crystal	symmetry	functional	result
Y3IrGa5	P-62m, no. 189	r2SCAN	ε′(633 nm) 13; absorptive part ε_2 of the complex permittivity for 633 nm light 19
Ta4W3	I4/mmm, no. 139	r2SCAN	absorptive part ε_2 of the complex permittivity for 633 nm light 21
Li3ScCd4	P4/mmm, no. 123	r2SCAN	ε′(633 nm) -8.6; absorptive part ε_2 of the complex permittivity for 633 nm light 14
ScZrRu2	Fm-3m, no. 225	r2SCAN	ε′(633 nm) 3.7; absorptive part ε_2 of the complex permittivity for 633 nm light 20
NbMnRuSi	F-43m, no. 216	r2SCAN	ε′(633 nm) 41; absorptive part ε_2 of the complex permittivity for 633 nm light 29
NbFeRuZn	I-4m2, no. 119	r2SCAN	ε′(633 nm) 4.6; absorptive part ε_2 of the complex permittivity for 633 nm light 25
CaMg4Ag	Pmma	r2SCAN	ε′(633 nm) -20; absorptive part ε_2 of the complex permittivity for 633 nm light 17
ordered Sr0.5Ca0.5RuGe	P4mm, no. 99	r2SCAN	ε′(633 nm) 4.3; absorptive part ε_2 of the complex permittivity for 633 nm light 14
Y2Mn2B2C	C2/m, no. 12	r2SCAN	ε′(633 nm) 5.9; absorptive part ε_2 of the complex permittivity for 633 nm light 16
Pd5Cd	Cmmm	r2SCAN	ε′(633 nm) -12; absorptive part ε_2 of the complex permittivity for 633 nm light 18
lanthanum tungsten nitride	Amm2, no. 38	r2SCAN	ε′(633 nm) 11; absorptive part ε_2 of the complex permittivity for 633 nm light 3.2
Ca2Zn5Si3	P-4m2, no. 115	r2SCAN	ε′(633 nm) -0.98; absorptive part ε_2 of the complex permittivity for 633 nm light 24
Ba5AuBi2O	P4/mmm, no. 123	r2SCAN+rVV10	ε′(633 nm) 7.6; absorptive part ε_2 of the complex permittivity for 633 nm light 7.0
LaY2Pd4Ga2	C2/m, no. 12	r2SCAN	ε′(633 nm) -6.0; absorptive part ε_2 of the complex permittivity for 633 nm light 11
Ba2MgPd4Sb3	P-4m2, no. 115	r2SCAN	ε′(633 nm) -3.8; absorptive part ε_2 of the complex permittivity for 633 nm light 9.4
BaCo2In9	P6/mmm, no. 191	r2SCAN	ε′(633 nm) -1.8; absorptive part ε_2 of the complex permittivity for 633 nm light 27